compound; symmetry; case; method; remark; result
ZrGe2; Cmcm, no. 63; dilute substitutional B impurity at the Ge site; DFT-r2SCAN; -; "solution energy at the solubility limit 1.49 eV; volume difference relative to the pure host -11.7 Å³ per solute atom"
BaNi2Ge2; Pnma, no. 62; As in dilute solid solution; DFT-r2SCAN; it replaces Ge; "solution energy at the solubility limit 0.31 eV; volume difference relative to the pure host -0.6 Å³ per solute atom"
Mo15S19; P63/m; dilute Y solute on Mo's site; DFT-r2SCAN; -; "solution energy at the solubility limit 1.41 eV; volume difference relative to the pure host 3.4 Å³ per solute atom"
TaW7; P4/mmm, no. 123; Ga in dilute solid solution; DFT-r2SCAN; it replaces W; "solution energy at the solubility limit 1.07 eV; volume difference relative to the pure host -1.1 Å³ per solute atom"
orthorhombic Ag3Sn; -; Au in dilute solid solution; DFT-r2SCAN; it replaces Sn; "solution energy at the solubility limit 0.09 eV; volume difference relative to the pure host -6.5 Å³ per solute atom"
LaRh2Ge2; I4/mmm, no. 139; Si in dilute solid solution; DFT-r2SCAN; it replaces Ge; "solution energy at the solubility limit 0.00 eV; volume difference relative to the pure host -2.4 Å³ per solute atom"
NbAs; I4_1md, no. 109; Sc in dilute solid solution; DFT-r2SCAN; it replaces Nb; "solution energy at the solubility limit 1.31 eV; volume difference relative to the pure host 4.8 Å³ per solute atom"
Ti4Ni2O; Fd-3m, no. 227; Bi in dilute solid solution; DFT-r2SCAN; it replaces Ni; "solution energy at the solubility limit 1.21 eV; volume difference relative to the pure host 12.7 Å³ per solute atom"
MnCu3; Pm-3m; dilute In solute; DFT-r2SCAN; it replaces Mn; "solution energy at the solubility limit 0.04 eV; volume difference relative to the pure host 5.7 Å³ per solute atom"
InBi; P4/nmm; dilute Te solute; r²SCAN+rVV10; it replaces Bi; "solution energy at the solubility limit 0.20 eV; volume difference relative to the pure host 5.5 Å³ per solute atom"
ZrAl3-type MnPd3; -; Sn in dilute solid solution; DFT-r2SCAN; it replaces Mn; "solution energy at the solubility limit 0.06 eV; volume difference relative to the pure host 4.8 Å³ per solute atom"
rock-salt VN; Fm-3m, no. 225; dilute substitutional F impurity at the N site; DFT-r2SCAN; -; "solution energy at the solubility limit 1.02 eV; volume difference relative to the pure host 4.4 Å³ per solute atom"
Cr2AlC MAX phase; P6_3/mmc, no. 194; Mo in dilute solid solution; DFT-r2SCAN; it replaces Cr; "solution energy at the solubility limit 0.29 eV; volume difference relative to the pure host 4.8 Å³ per solute atom; magnetic moment of the solute atom 0.1 Bohr magnetons"
Ni7PtSi8; P-1, no. 2; V in dilute solid solution; DFT-r2SCAN; it replaces Ni; "solution energy at the solubility limit 1.07 eV; volume difference relative to the pure host 4.4 Å³ per solute atom; magnetic moment of the solute atom 0.7 Bohr magnetons"
SrMg4Sn2; P42/mnm; dilute P solute; DFT-r2SCAN; it replaces Sn; "solution energy at the solubility limit 0.94 eV; volume difference relative to the pure host -18.0 Å³ per solute atom"
Ti3Rh2In3; P-62m, no. 189; Si in dilute solid solution; DFT-r2SCAN; it replaces Rh; "solution energy at the solubility limit 1.06 eV; volume difference relative to the pure host 0.0 Å³ per solute atom"